Simulation summary

Crystal, Space group, lab value, Theory, Remark, Formation energy [eV per atom]
Ba2Ga2Ge2P, C2/m, -, r2SCAN, -, -0.63
cubic Hf3Zn, #221, -, HSE06, -, 0.00
hexagonal V36CrRh17C18, #187, -, r2SCAN, -, -0.53
marcasite ferrous disulfide, #58, "formation enthalpy = -169.4 kJ/mol (marcasite, 298 K)", PBEsol, -, -0.73
Cs3K(O2)3, R-3c, -, r2SCAN, -, -1.00
orthorhombic CuAgAu4, #65, -, r2SCAN, -, 0.00
orthorhombic TiVO4, #20, -, r2SCAN+U+rVV10, -, -2.85
rhombohedral Zr4SiC5, #160, -, r2SCAN+rVV10, -, 0.17
alpha-sodium manganese(III) oxide, -, -, r2SCAN, -, -2.09
orthorhombic La2Mg4PdAg, #38, -, r2SCAN, -, -0.39
Rb2SiSe2S, C2/m, -, r2SCAN+rVV10, -, -1.21
monoclinic ordered Mo0.25W0.75O3, #8, -, vdW-DF-C09, doubtful: it includes the strain energy of another functional's geometry, -2.22
orthorhombic IrSi2, #64, -, r2SCAN, -, -0.52
orthorhombic ordered Cd0.8Hg0.2Te, #44, -, r2SCAN, -, -0.49
monoclinic SrLa5As6, #12, -, r2SCAN+rVV10, -, -1.70
monoclinic Pb5HfTi4O15, #8, -, r2SCAN, -, -2.58
orthorhombic Na3SrEu2Bi3, #38, -, r2SCAN+rVV10, -, -0.88
rhombohedral Y8AuSe4S3, #166, -, r2SCAN, -, -1.98
LiVSi2O6 clinopyroxene, #15, -, r2SCAN+U, -, -2.90
hexagonal BaMgPH, #186, -, PET-OMat-S+D3(BJ) (machine-learned potential), -, -0.80
monoclinic Ba5CuC2O2, #8, -, r2SCAN, -, -1.11
tetragonal YCu9Si2, #141, -, r2SCAN, -, -0.22
LuNbS4, C2/c, -, r2SCAN, -, -1.51
TiAuZn4, P6/mmm, -, r2SCAN, -, -0.22